CaScP (space group I4/mmm, No. 139) was studied in DFT (r2SCAN), where its magnetic moment per formula unit equals 0.69 μB.
Within BEEF-vdW, La(SO4)I (space group P-1) is found to have a total spin moment of 0.00 μB per formula unit.
La₂Y₂O₄TeF₂ (space group I4/mmm, No. 139) was studied in DFT (r2SCAN), where its magnetic moment equals 0.00 μB per formula unit.
Within LAK, K₂SrP₆ (space group R-3m, No. 166) is found to have a magnetic moment of 0.00 μB/formula unit.
CoSnF6 (space group R-3) was studied in MS0 (remark: other calculations of this phase find no net moment), where its total magnetic moment per formula unit equals 3.00 μB.
Cs₂Mg(SeO₄)₂·6H₂O Tutton's salt was studied in DFT (r2SCAN), where its net moment per formula unit equals 0.00 μB.
Within DFT (PBEsol), ZrVGe (space group I4/mmm, No. 139) is found to have a net moment per formula unit of 0.00 μB.
Within DFT (r2SCAN), Na₆BaSn₂O₆ (space group R-3, No. 148) is found to have a total spin moment of 0.00 μB per formula unit.
Sc2CuGa3 (space group I-42d) was studied in DFT (r2SCAN), where its magnetic moment per formula unit equals 0.00 μB.
Within DFT (r2SCAN), Li₄AsN₃ (space group Ibca, No. 73) is found to have a total magnetic moment per formula unit of 0.00 μB.
Within DFT (r2SCAN), Heusler Cu2HfAl (space group Fm-3m) is found to have a magnetic moment per formula unit of 0.00 μB.
Within DFT (r2SCAN), CsMgFeTe3 (space group Cmcm) is found to have a total magnetic moment per formula unit of 0.00 μB.
BaCaSrFeO₆ (space group I-4, No. 82) was studied in DFT (PBEsol) (remark: doubtful; another spin order may be lower), where its magnetic moment per formula unit equals 4.00 μB.
Within DFT (r2SCAN), YPd2BeSi (space group I4mm) is found to have a total magnetic moment of 0.00 μB/formula unit.
Zr₄Cu₃ (space group R-3m, No. 166) was studied in DFT (r2SCAN), where its magnetic moment per formula unit equals 2.07 μB.
Ca₂LuAgSe₄ (space group Cmmm, No. 65) was studied in r2SCAN+rVV10, where its net magnetic moment equals 0.00 μB/formula unit.
NpB₁₂ (space group Fm-3m, No. 225) was studied in LDA+SOC, where its magnetic moment equals 0.01 μB per formula unit.
Cu₂BeSiTe₄ (space group I-42m, No. 121) was studied in r2SCAN+rVV10, where its net magnetic moment equals 0.00 μB per formula unit.
Within DFT (r2SCAN), Mn₃Ge (space group P6₃/mmc, No. 194) is found to have a total magnetic moment of 5.53 μB/formula unit.
Ac₂NTe (space group P4/nmm, No. 129) was studied in DFT (PBEsol), where its net magnetic moment equals 0.00 μB per formula unit.
TiV₃O₈ (space group Immm, No. 71) was studied in WC (remark: another spin order may be lower), where its total spin moment per formula unit equals 2.98 μB.
Within PBE+U, lawrencite (FeCl₂) (remark: in its own antiferromagnetic order) is found to have a total spin moment per formula unit of 0.00 μB.
Within DFT (r2SCAN), CrRh₃ (space group Pm-3m, No. 221) is found to have a total spin moment per formula unit of 0.00 μB.
Mn₂FeF₆ (space group P-31m, No. 162) was studied in DFT (PBE), where its net moment per formula unit equals 6.00 μB.